Simulation summary

- MgNiO2 (space group R-3m): r2SCAN+U lowest zone-centre optical mode frequency 241 cm^-1
- Bi2MnTe4 (space group R-3m): r2SCAN+rVV10 lowest zone-centre optical mode frequency 29 cm^-1, frequency of the highest optical mode at q = 0 neglecting LO–TO splitting 157 cm^-1
- Ac8O24TmY7 (space group P-1): r2SCAN lowest zone-centre optical mode frequency 36 cm^-1, mean polar phonon frequency 115 cm^-1
- B15H2Nd2Sr (space group I4/mmm): r2SCAN lowest zone-centre optical mode frequency 47 cm^-1, frequency of the highest optical mode at q = 0 neglecting LO–TO splitting 2597 cm^-1